DFT results

Task: estimate the MACE-MPA-0 (machine-learned potential) result for HfTiO$_4$ (hafnium titanium oxide) (P2$_1$/m) (remark: doubtful).
Answer: volume of the unit cell 230.3 Å³, number of atoms in the cell 12 and volume per atom 19.19 Å³

Q: What does r²SCAN+D3(BJ) give for TaTi$_2$SiC$_4$ (P3m1)?
A: The volume of the unit cell (Z = 1) is 100.5 Å³.